DFT results

When InTe in R3m, No. 160 is calculated with r2SCAN+rVV10, the elastic stiffness constant C11 is 57.3 GPa, the elastic stiffness constant C12 is 18.1 GPa, the elastic stiffness constant C13 is 10.8 GPa, the elastic stiffness constant C33 is 27.6 GPa, the elastic stiffness constant C44 is 9.6 GPa and the elastic stiffness constant C14 is 2.7 GPa.

When MgZr2N3 in Pnma, No. 62 is calculated with r2SCAN meta-GGA, the elastic stiffness constant C11 is 451 GPa, the elastic stiffness constant C12 is 114 GPa, the elastic stiffness constant C13 is 116 GPa, the elastic stiffness constant C22 is 471 GPa, the elastic stiffness constant C23 is 117 GPa and the elastic stiffness constant C33 is 455 GPa.

When MgGaF5 in C2221, No. 20 is calculated with r2SCAN meta-GGA, the elastic stiffness constant C44 is 58.5 GPa, the elastic stiffness constant C55 is 71.5 GPa and the elastic stiffness constant C66 is 39.7 GPa.

We ran r2SCAN+rVV10 on C5H4NO3PSn in P21/c and found that its elastic stiffness constant C46 is -6.9 GPa.